First-principles data

According to r2SCAN, Sr$_{2}$Cu$_{2}$ZnO$_{2}$Se$_{2}$ in I4/mmm has a formation energy relative to the convex hull of 20 meV/atom, a cohesive energy of the solid of 4.23 eV atom⁻¹ and a ρ of 6.12 g/cm^3. At the r2SCAN level, ordered Cs$_{0.5}$Na$_{0.5}$BF$_{4}$ in R-3 shows a formation energy relative to the convex hull of 5 meV/atom, a cohesive energy of the solid of 4.98 eV atom⁻¹ and a ρ of 2.99 g/cm^3. At the r2SCAN level, BaAg(CO$_{3}$)$_{2}$ in C2/c shows a formation energy relative to the convex hull of 34 meV/atom, a cohesive energy of the solid of 5.37 eV atom⁻¹ and a ρ of 4.69 g/cm^3. At the r²SCAN+rVV10 level, C10H12Br4O in P21 shows a formation energy relative to the convex hull of 188 meV/atom, a cohesive energy of the solid of 4.31 eV atom⁻¹ and a ρ of 2.47 g/cm^3. At the r²SCAN+rVV10 level, NH4TiOF3 in Pma2 shows a formation energy relative to the convex hull of 44 meV/atom, a cohesive energy of the solid of 4.47 eV atom⁻¹ and a ρ of 2.61 g/cm^3. At the r²SCAN+U+rVV10 level, CsSmMnBr$_{6}$ in P312 (remark: 4f levels left out) shows a formation energy relative to the convex hull of 62 meV/atom, a ρ of 3.85 g/cm^3 and a total magnetic moment μ$_{tot}$ excluding 4f electrons of 5 μB per formula unit. According to r2SCAN, Fr$_{4}$CuSi$_{2}$O$_{7}$ in P-1 has a formation energy relative to the convex hull of 0.0 meV/atom, a ρ of 6.11 g/cm^3 and a formation energy with SOC of -2.194 eV atom⁻¹. At the r2SCAN level, SrSi7P10 in P1 shows a formation energy relative to the convex hull of 0.0 meV/atom, a cohesive energy of the solid of 4.13 eV atom⁻¹ and a ρ of 2.69 g/cm^3. According to r²SCAN+rVV10, GaSe in C2/m has a formation energy relative to the convex hull of 17 meV/atom, a cohesive energy of the solid of 3.53 eV atom⁻¹ and a ρ of 5.00 g/cm^3. In experiments on GaSe (hexagonal, P63/mmc), the density is 5.03 g/cm³. At the r2SCAN level, KSb$_{2}$(PO$_{4}$)(SO$_{4}$)$_{2}$ in P-1 shows a formation energy relative to the convex hull of 0.0 meV/atom, a cohesive energy of the solid of 4.50 eV atom⁻¹, a ρ of 3.68 g/cm^3 and a formation energy with SOC of -1.751 eV atom⁻¹. At the r²SCAN+rVV10 level, AlBr$_{3}$ in C2/m shows a formation energy relative to the convex hull of 0.0 meV/atom, a cohesive energy of the solid of 3.29 eV atom⁻¹ and a ρ of 4.12 g/cm^3. In the lab, AlBr3 (P21/c) shows a cohesive energy of 2.95 eV per atom (heats of formation) and a density of 3.205 g/cm³ (291 K). At the r²SCAN+rVV10 level, RbCdScSe$_{3}$ in P2$_{1}$/m shows a formation energy relative to the convex hull of 41 meV/atom, a cohesive energy of the solid of 3.86 eV atom⁻¹ and a ρ of 4.67 g/cm^3. According to r²SCAN+rVV10, GeSb$_{2}$Se$_{4}$ in R3m has a formation energy relative to the convex hull of 45 meV/atom, a cohesive energy of the solid of 3.15 eV atom⁻¹, a ρ of 5.78 g/cm^3 and a formation energy with SOC of -0.225 eV atom⁻¹. According to r²SCAN+rVV10, LiCaAcSe$_{3}$ in P2$_{1}$/m has a formation energy relative to the convex hull of 41 meV/atom, a cohesive energy of the solid of 4.72 eV atom⁻¹, a ρ of 5.30 g/cm^3 and a formation energy with SOC of -2.083 eV atom⁻¹. According to r²SCAN+U+rVV10, Tl$_{2}$MoCl$_{6}$ in I4/mmm has a formation energy relative to the convex hull of 0.0 meV/atom, a ρ of 5.09 g/cm^3 and a formation energy with SOC of -1.151 eV atom⁻¹. According to r²SCAN+rVV10, C14H8Cl2N2O2 in P21/c has a formation energy relative to the convex hull of 362 meV/atom, a cohesive energy of the solid of 5.25 eV atom⁻¹ and a ρ of 1.65 g/cm^3.